First-principles data

Within r2SCAN+rVV10, trigonal ThReCl (P-3m1) is found to have a DOS at EF with SOC of 0.49 per eV per atom.
Sn3AsTeSe (P21/m) was studied in r2SCAN+rVV10, where its DOS at EF with SOC equals 0.35 per eV per atom.
orthorhombic PtCu4Zn3 (Pmma) was studied in r²SCAN, where its DOS at EF with SOC equals 0.29 per eV per atom and its spin-orbit-corrected cohesive energy E_coh equals 3.32 eV per atom.
Within r²SCAN, rhombohedral ordered Hf0.25Zr0.75Sb (R3) is found to have a DOS at EF with SOC of 0.42 per eV per atom.
Sc4Ru3Au (P4/mmm) was studied in r²SCAN, where its DOS at EF with SOC equals 0.42 per eV per atom.
monoclinic AgAuTeSe3 (P21/m) was studied in r2SCAN+rVV10, where its DOS at EF with SOC equals 0.02 per eV per atom.
Within r²SCAN, SrCaIr4 (F-43m) is found to have a DOS at EF with SOC of 0.91 per eV per atom.
Within r2SCAN+rVV10, orthorhombic BaAu6Bi2 (Immm) is found to have a DOS at EF with SOC of 0.39 per eV per atom.
Within r²SCAN, tetragonal TaNb14Ge (P4/mmm) is found to have a DOS at EF with SOC of 1.20 per eV per atom.
Within r²SCAN, tetragonal Zr4RuIr3 (I4/mmm) is found to have a DOS at EF with SOC of 0.57 per eV per atom and a spin-orbit-corrected cohesive energy E_coh of 6.77 eV per atom.
orthorhombic Ca3Mg2Pt3In (Amm2) was studied in r²SCAN, where its DOS at EF with SOC equals 0.41 per eV per atom.
Within r²SCAN, cubic WBe22 (Fd-3m) is found to have a DOS at EF with SOC of 0.16 per eV per atom and a spin-orbit-corrected cohesive energy E_coh of 4.00 eV per atom.
tetragonal ScNiIr2B (P4/mmm) was studied in r²SCAN, where its DOS at EF with SOC equals 0.11 per eV per atom and its spin-orbit-corrected cohesive energy E_coh equals 6.17 eV per atom.
orthorhombic ScWMo2 (Imm2) was studied in r²SCAN, where its DOS at EF with SOC equals 0.77 per eV per atom.
Hf2Rh2Al (Immm) was studied in r²SCAN, where its DOS at EF with SOC equals 0.68 per eV per atom and its spin-orbit-corrected cohesive energy E_coh equals 6.08 eV per atom.
orthorhombic Sc5SbS4 (Immm) was studied in r²SCAN, where its DOS at EF with SOC equals 0.50 per eV per atom.
monoclinic Ba4Sn2Bi5 (P2/m) was studied in r2SCAN+rVV10, where its DOS at EF with SOC equals 0.40 per eV per atom.
Within r²SCAN, orthorhombic Ca2NiPtZn (Imm2) is found to have a DOS at EF with SOC of 0.47 per eV per atom and a spin-orbit-corrected cohesive energy E_coh of 3.65 eV per atom.
tetragonal LaIrAuGa2 (P4/nmm) was studied in r²SCAN, where its DOS at EF with SOC equals 0.67 per eV per atom.
LaPtAl4 (Cmcm) was studied in r²SCAN, where its DOS at EF with SOC equals 0.32 per eV per atom and its spin-orbit-corrected cohesive energy E_coh equals 4.68 eV per atom.
Within r²SCAN, tetragonal Y2Pt4AgAl3 (P-4m2) is found to have a DOS at EF with SOC of 0.46 per eV per atom.
Mg8Pt2Sn (C2/m) was studied in r²SCAN, where its DOS at EF with SOC equals 0.33 per eV per atom.
Within r2SCAN+rVV10, monoclinic Ba3PI2 (C2/m) is found to have a DOS at EF with SOC of 0.41 per eV per atom.
Within r2SCAN+rVV10, monoclinic AuSn2As3 (Cc) is found to have a DOS at EF with SOC of 0.08 per eV per atom.
Within r²SCAN, orthorhombic Hf2CuSi4 (Cmcm) is found to have a DOS at EF with SOC of 0.25 per eV per atom and a spin-orbit-corrected cohesive energy E_coh of 5.45 eV per atom.
LaCoIrP2 (I-4m2) was studied in r²SCAN, where its DOS at EF with SOC equals 0.55 per eV per atom and its spin-orbit-corrected cohesive energy E_coh equals 5.34 eV per atom.
Within r²SCAN, monoclinic HfZrTiNiPd3As4 (Pm) is found to have a DOS at EF with SOC of 0.11 per eV per atom.
Within r²SCAN, tetragonal Ca4SiSb (P4/mmm) is found to have a DOS at EF with SOC of 0.44 per eV per atom.
monoclinic Cu8Au3 (C2/m) was studied in r²SCAN, where its DOS at EF with SOC equals 0.28 per eV per atom.
Within r²SCAN, orthorhombic La4GaCBi (Cmcm) is found to have a DOS at EF with SOC of 0.26 per eV per atom.
monoclinic CeAu2Cl6 (C2/c) was studied in r2SCAN+rVV10, where its DOS at EF with SOC equals 0.78 per eV per atom.
Within r²SCAN, orthorhombic W2Ir3B5 (Imm2) is found to have a DOS at EF with SOC of 0.28 per eV per atom and a spin-orbit-corrected cohesive energy E_coh of 6.89 eV per atom.